compound	space group	case	theory	ΔE_N* (r2SCAN) [eV]	ΔE_O* (r2SCAN) [eV]	E_ads(N) − E_ads(O) (r2SCAN) [eV]
MnFeOs3(001) surface	#63	slab: large	r²SCAN	-1.21	-0.78	-0.43